Computed values

[r²SCAN] O2 Sc1 Te1 Y1 in P21/m, T = 600 K: lattice thermal conductivity (a) = 2.2 W/(m K), lattice thermal conductivity (b) = 4.3 W/(m K), lattice thermal conductivity (c) = 3.1 W/(m K)
[r²SCAN] W5Si3-type Cr5Si3, (211) surface, without spin polarization: work function = 4.71 eV
[EAM (force field)] Co2 Ni1 Pt1 in Amm2: shear modulus (Hill average) = 58.49 GPa, Young's modulus (Hill average) = 160.5 GPa, Poisson's ratio (Hill average) = 0.372, longitudinal speed of sound in a polycrystal = 4.648 km/s, transverse speed of sound in a polycrystal = 2.100 km/s, elastic Debye temperature = 311.2 K
[r2SCAN+rVV10] Cu1 Hg1 I1 S1 in Pna21: energy of formation = -0.28 eV/atom
[r²SCAN] N4 Sn1 Sr4 in P-1: bulk modulus = 74 GPa
[r²SCAN] λ-WFe2 (remark: metallic, and in good metals electrons carry most of the heat): bulk over shear modulus = 1.91, longitudinal sound speed = 5.53 km/s, transverse sound speed = 3.07 km/s, mean sound speed = 3.42 km/s, Debye temperature = 435 K, minimum lattice thermal conductivity = 1.2 W/(m K)
[HSE06] Fe1 O7 P2 in C2/m: calculated band gap = 2.02 eV
[r²SCAN] Ga1 H2 O6 P2 Rb1 in P63mc: electrons per atom (filled shells, H 1s) = 1.1, band centre from the valence band top (filled shells, H 1s) = -4.03 eV, electrons per atom (filled shells, P 3p) = 1.5, band centre from the valence band top (filled shells, P 3p) = -5.43 eV, electrons per atom (filled shells, O 2p) = 5.0, band centre from the valence band top (filled shells, O 2p) = -2.80 eV
[SG4] Mo1 N2 Ti1 V2 in Imm2 (remark: doubtful: it includes the strain energy of another functional's geometry): energy of formation = -0.92 eV/atom
[r²SCAN] Co3Al9Si in P63/mmc: electron phonon coupling lambda = 0.21, three lowest branches share of lambda = 10 %, superconducting temperature = 0.00 K, superconducting temperature anisotropic = 0.00 K, Sommerfeld coefficient with phonon enhancement = 8.6 mJ/(K² mol of formula units), states of both spins at Fermi level = 0.23 per eV per atom
[r2SCAN+rVV10] Ca3Sb2 in P-3m1, at 300 K: median free path (heat carriers) = 20 nm, median speed (heat carriers) = 2.7 km/s, median lifetime (heat carriers) = 7.6 ps
[r2SCAN+rVV10] Ce3 In1 Se8 Tl4 in R-3m: energy of formation = -1.31 eV/atom
[HSE06] RbNi(SeO4)2 in R-3: sizes of the largest moments within atomic spheres (Ni) = 0.95 μB
[HSE06] ilmenite-type ZnGeO3 in R-3, interstitial Zn (remark: further charges may be stable): transition level above valence band (+2/+1) = 4.35 eV, transition level below conduction band (+2/+1) = 0.07 eV, transition level above valence band (+1/0) = 4.40 eV, transition level below conduction band (+1/0) = 0.02 eV
[r²SCAN] F6 K2 Rb1 Tl1 in P21/c: field gradient Vzz (Rb) = -5.08 ×10²¹ V/m², field gradient's asymmetry (Rb) = 0.11, quadrupole coupling size (Rb) = 16.4 MHz, highest NQR line (Rb) = 8.22 MHz, field gradient Vzz (K) = 1.70 ×10²¹ V/m², field gradient's asymmetry (K) = 0.99
[r2SCAN+U] F6 Ge1 Ni1 in R-3: energy above hull = 0.0 meV/atom, density = 4.43 g/cm³
[PET-OMat-S (machine-learned potential)] Al1 Co2 Fe1 in Fm-3m, +1.6% equibiaxial strain in (110): volume = 11.8 Å³/atom
[r²SCAN] Mg1 Sr1 Y2 in P4mm: net moment = 0.00 μB/atom
[r2SCAN and HSE06] Gd4 O12 Zr3 in P-1: highest polar longitudinal frequency = 720 cm-1
[r²SCAN] La1 Pt2 Ti2 in I4/mmm: resistivity times mean free path along worst axis = 14.7 ×10⁻¹⁶ Ω m²
[r²SCAN] Au3 Sr1 Zn2 in Cmcm: mean Bader charge (Sr) = 1.48 e, mean Bader charge (Au) = -0.77 e, mean Bader charge (Zn) = 0.41 e
[r2SCAN+rVV10] B2 MgAg: energy of formation = -0.20 eV/atom; vs measured: formation enthalpy -37.6 kJ/mol (B2)
[r2SCAN shifted to the HSE06 gap] Au1 Li3 Na2 O4 in C2/m: refractive index at 589 nm (at 28° from c) = 1.70, refractive index at 589 nm (along b) = 1.99, refractive index at 589 nm (at 46° from a) = 2.04
[r2SCAN+rVV10 and r2SCAN] In1 Sb1 Se1 in Cm: elastic constant (C46) = 8.5 GPa
[r2SCAN + SOC] ordered Mg0.125Cd0.875O in P3m1 (remark: The undoped crystal's own electrons and holes change the coefficient by 10 μV/K or more up to 10¹⁹ per cm³ at 600 K and up to 10²⁰ at 900 K, and the second set's often at heavier doping and lower temperature too. Those values, of which some even have their sign reversed, hang on the gap, and on giving electrons and holes the same relaxation time. r2SCAN usually makes a gap too narrow. HSE06 gives these bands a gap of 1.45 eV): undoped conductivity over relaxation time (300 K) = 0.00016 ×10¹⁸ per Ω m s, undoped conductivity over relaxation time (600 K) = 0.057 ×10¹⁸ per Ω m s, undoped conductivity over relaxation time (900 K) = 0.49 ×10¹⁸ per Ω m s
[HSE06] Ni2 Sb1 Zn1 in Fm-3m: density of states within about 0.2 eV of the Fermi level = 0.274 states/eV per atom, mean Fermi velocity = 9.203 10⁵ m/s
[HSE06] La2MnAgAs2O2 in P-4m2: calculated gap of one spin = 1.88 eV
[r²SCAN] B2 Ni3 Pd1 in Fmm2, (110) surface, t_film = 7.5 Å (remark: doubtful: the cells may differ in a second way, such as a distortion that only some of them made, so their differences needn't come from the stated change): density of states within about 0.2 eV of the Fermi level = 0.557 states/eV per atom
[PBEsol on HSE06 bands] β-gallium monosulfide in P63/mmc, conduction-band electrons: highest phonon energy = 45 meV
[r²SCAN] MgFeSn2 in Cmcm: sizes of spin moments (with spin-orbit coupling, Fe) = 2.29 μB
[r2SCAN+rVV10] As1 Sb1 Sr1 in Cmm2: states at the Fermi level per eV per atom of its element (Sr 4d) = 0.16, states at the Fermi level per eV per atom of its element (Sb 5s) = 0.030, states at the Fermi level per eV per atom of its element (Sb 5p) = 0.33, states at the Fermi level per eV per atom of its element (As 4s) = 0.021, states at the Fermi level per eV per atom of its element (As 4p) = 0.22
[HSE06] Nd2(C3H2O6)3·6H2O in R32: electronic permittivity = 2.30, refractive index = 1.52, birefringence = 0.036, reflectance below the gap = 0.042, electronic polarisability = 40.4 Å³ per formula unit